DFT results

r²SCAN+U gives Tm$_2$V$_2$O$_7$ pyrochlore a volume of the conventional unit cell of 971.5 Å³ and a number of atoms in the cell of 88.